DFT results

formula	symmetry	case	method	result
Ta3WB3	R3m, #160	at p = 6 GPa	DFT (PBEsol)	density of states within about 0.2 eV of the Fermi level 0.416 states/eV per atom
In0.0625Al0.9375N/GaN on GaN(0001)	-	-	HSE06 + SOC	electron barrier from the first layer into the second -0.974 eV; calculated first layer's gap 4.72 eV; calculated second layer's gap 3.22 eV
VFe2Rh	P4/mmm	-	r2SCAN + SOC	orbital moments (spins along c, V) -0.029 μB; orbital moments (spins along a, V) -0.026 μB
K2Cr2USe6	C2/m, #12	-	r2SCAN+rVV10	formation energy -1.2 eV/atom
NbW2S2Se4	P3m1	-	r2SCAN+D3(BJ)	calculated band gap 0.0 eV
BaI2·2H2O	C2/c	-	r2SCAN meta-GGA	volume 19 Å³/atom
Ca3In2Si3O12	Ia-3d	In vacancy	r2SCAN with HSE06 band edges	zero phonon line (electron capture at charge -2) 2.96 eV; relaxation energy (electron capture at charge -2) 1.29 eV; mean phonon energy (electron capture at charge -2) 76 meV; lower bound on the Huang Rhys factor (electron capture at charge -2) 16.9; classical barrier to nonradiative capture (electron capture at charge -2) 0.54 eV; emission peak if radiative (electron capture at charge -2) 1.67 eV
V0.5Cr0.5	Im-3m, #229	random alloy	r2SCAN meta-GGA	formation energy 0.0 eV/atom